Computed values

[r2SCAN] NaScAs2O7 [C2]: formation energy relative to the convex hull = 0.0 meV/atom, cohesive energy of the solid = 4.91 eV per atom, calculated density = 3.81 g/cm³
[r2SCAN+U] CrZrSbO6 [P4_2nm], at T = 600 K: 50% thermal conductivity accumulation frequency = 85 cm^-1, 90% thermal conductivity accumulation frequency = 240 cm^-1
[r2SCAN] Ti6CuZn [P4/mmm]: minimum Ti–Cu interatomic distance = 2.80 Å, shortest Ti–Ti bond length = 2.80 Å, minimum Ti–Zn interatomic distance = 2.82 Å
[r2SCAN] lead germanate [P-6]: 6s orbital population per Pb atom (occupied states) = 1.8, normalized first moment of the occupied Pb 6s projected density of states about the VBM = -5.90 eV, 6p orbital population per Pb atom (occupied states) = 1.0, normalized first moment of the occupied Pb 6p projected density of states about the VBM = -3.29 eV, 4s orbital population per Ge atom (occupied states) = 0.6, normalized first moment of the occupied Ge 4s projected density of states about the VBM = -7.65 eV
[r2SCAN] CuIr2O6 [P4_2/mnm]: magnetic moment = 0.00 Bohr magnetons per atom
[r2SCAN with hybrid band edges] amorphous Be0.7B0.3O0.84N0.21 on GaN (remark: a learned potential made the glass; this method failed a lab check: barrier for electrons): conduction band offset (insulator minus the semiconductor) = 3.631 eV
[HSE06] lithium tellurate [P4_122]: ion-clamped dielectric constant = 3.06, refractive index = 1.75, Δn = 0.030, sub-bandgap reflectance = 0.074, electronic polarisability = 7.36 Å³ per formula unit
[r2SCAN with HSE06 band edges] MgZn3O4 [Pmn2_1], Cl replacing O (ClO), 2a site at x = 0, y = 0.17, z = 0.62, growth conditions giving the lowest defect formation energy: formation energy (EF = Eg/2) = -0.18 eV
[HSE12s] 3R-tantalum(IV) sulfide: density of states within about 0.2 eV of the Fermi energy = 0.555 states/eV per atom
[r2SCAN with HSE06 band edges] BaPdTeO6 [P312], N replacing O (NO): emission FWHM at 300 K for hole capture in charge state -1 = 0.52 eV
[r2SCAN] Y6C2NSe3 [C2/m]: principal component of the electric field gradient at the carbon site = 0.22 ×10²¹ V/m², asymmetry parameter η of the C EFG tensor = 0.01, principal component of the electric field gradient at the nitrogen site = 0.23 ×10²¹ V/m², asymmetry parameter η of the N EFG tensor = 0.07, absolute value of the nuclear quadrupole coupling constant of nitrogen = 0.113 MHz, max. NQR freq. (N) = 0.086 MHz
[r2SCAN with HSE06 band edges] Ga7AlAs8 [F-43m], Mg replacing Al (MgAl): (0/-1) defect level above the top of the valence band = 0.04 eV, (0/-1) defect level below the bottom of the conduction band = 1.43 eV
[HSE12s] NiSn2 [I4/mcm]: computed energy band gap = 0.00 eV
[HSE06] Ba4Sm4Zn3PtO15 [P6_3mc] (remark: 4f levels left out): computed energy band gap = 4.29 eV
[r2SCAN+DMFT at 600 K with a fixed double counting, paramagnetic] Ti8C3N4 [C2/m]: PM-state E_gap (DMFT) = 0.0 eV, DFT+DMFT mass enhancement factor = 1.13, largest single-axis instantaneous local moment from dynamical mean-field theory = 1.49 μ_B, maximum persistent local magnetic moment along one axis in the paramagnetic state (DMFT) = 0.03 μ_B
[r2SCAN] BaLa2F8 [P4/mmm]: principal component of the electric field gradient at the barium site = -13.9 ×10²¹ V/m², asymmetry parameter η of the Ba EFG tensor = 0.00, absolute value of the nuclear quadrupole coupling constant of barium = 79.2 MHz, max. NQR freq. (Ba) = 39.6 MHz, principal component of the electric field gradient at the lanthanum site = -6.52 ×10²¹ V/m², asymmetry parameter η of the La EFG tensor = 0.78
[PBEsol+DMFT] Fe14ZnGe [Cmmm], neutral missing Fe atom (VFe) (site 1 of 6), 32 atoms per supercell: max. long-lived d moment (PM state) = 2.183 μ_B, max. instantaneous d moment = 2.543 μ_B
[MACE-MPA-0 (machine-learned potential)] V2MoRu [P4/mmm]: lowest zone-centre optic mode frequency (negative when imaginary) = 135.6 cm^-1
[r2SCAN] AgScSbS4 [Imma]: unscreened intraband plasma energy = 2.28 eV, lowest principal unscreened plasma frequency = 1.83 eV, lowest plasmon frequency = 17.92 eV, opaque-surface solar absorptance α_sol = 74 %, VLT (10 nm film) = 60 %, width of the hyperbolic region = 0.03 eV
[HSE06] gallium(III) arsenide, As–Sn defect pair (AsGa–SnGa) (remark: shallow levels aren't counted): most positive stable charge state = 3 e, lowest stable charge state = 0 e
[r2SCAN] CaSn4 [Cmcm]: free-carrier plasma frequency = 5.80 eV, root mean square (RMS) electron velocity on the Fermi surface = 8.70 ×10⁵ m/s, resistivity–mean free path product (ρλ) = 13.6 ×10⁻¹⁶ Ω m², smallest principal plasma frequency = 5.04 eV, maximum plasma frequency = 6.51 eV, resistivity–mean free path product along the best axis = 11.3 ×10⁻¹⁶ Ω m²
[r2SCAN] CsAsTeO6 [P312]: formation energy relative to the convex hull = 0.0 meV/atom, cohesive energy of the solid = 3.94 eV per atom, calculated density = 4.75 g/cm³, ΔEf with SOC = -1.394 eV per atom
[r2SCAN] HfSi2O6 [C2/c], C interstitial defect (C_i): volume change on inserting one C atom = 5.1 Å³, Δμ_tot of the cell upon incorporation of a single C atom = 0.00 μ_B
[LDA] ScZn2 [Fd-3m]: computed energy band gap = 0.00 eV
[r2SCAN] LuSc(BO3)2 [R-3]: calculated density = 5.28 g/cm³, energy above the convex hull of competing phases = 4 meV/atom, cohesive energy of the solid = 7.08 eV per atom
[r2SCAN] BeGa2S4 [I-42m]: average Bader volume of Be = 2.0 Å³, average Bader volume of Ga = 12.3 Å³, average Bader volume of S = 27.1 Å³
[r2SCAN with HSE06 band edges] barium zinc niobate [P-3m1], Co replacing Zn (CoZn) (remark: further charges may be stable): (0/-1) defect level above the top of the valence band = 3.55 eV
[r2SCAN] Cu2HgGeTe2Se2 [C2]: cell volume per atom = 25.9 Å3/atom
[r2SCAN with HSE06 band edges] KSnPS4 [P21/c], N on S's site, site 4e at 0.13 0.08 0.93, in the growth that favours it most: formation energy (EF = Eg/2) = 1.50 eV
[HSE06] Li6Ru2O7 [P-1]: computed energy band gap = 0.88 eV
[r2SCAN] CuInSiS4 [I-4], -0.5% biaxial strain in the (001) plane (remark: without LO-TO splitting): maximum zone-center phonon frequency (no LO-TO splitting) = 520 cm^-1
[r2SCAN] Pt2NiIn [P4/mmm]: magnetic moment = 0.20 Bohr magnetons per atom